Simulation summary

Ba₆GaZn₅ in Cmmm
functional: r2SCAN
g(E_F): 0.65 per eV per atom